Calculated properties

Task: estimate the DFT (r2SCAN) result for rhombohedral Co3Ni2 in R-3m.
Answer: average Ni 2p3/2 screening shift -0.69 eV